{"compound": "Cs2AgSbBr6 double perovskite", "space_group": "No. 225", "method": "PET-OMAD-S (machine-learned potential)", "volume per atom [A^3/atom]": 34.0}
{"compound": "Ba2CoFeO6", "space_group": "R-3m", "method": "r²SCAN+U", "volume per atom [A^3/atom]": 12.8}
{"compound": "MoNiP2", "space_group": "No. 164", "system": "ε_biax = -0.8% in the (0001) plane", "method": "PBEsol", "strain along the (0001) plane normal [%]": 0.681}
{"compound": "MgMn6P4", "space_group": "No. 187", "method": "PBE", "volume per atom [A^3/atom]": 12.3}
{"compound": "MgBrI", "space_group": "No. 156", "system": "2D sheet, 1 monolayer", "method": "PBE+D3(BJ)", "cleaving energy [J m⁻²]": 0.21}
{"compound": "ordered Al0.2Sc0.8N", "space_group": "No. 87", "system": "substitutional carbon on the nitrogen site (next to 2 Al and 4 Sc), 1 in every 15 substituted", "method": "PBEsol", "energy of substitution [eV]": 4.06}
{"compound": "SnSi4C5", "space_group": "P3m1", "system": "+1.5% biaxial strain in the (0001) plane", "method": "HSE06@PBE", "computed smallest direct gap [eV]": 3.464}
{"compound": "RhTe6Cl3", "space_group": "No. 167", "method": "r²SCAN+D4", "interchain binding energy [meV/Å]": 249, "interchain E_b (no vdW correction) [meV/Å]": 106}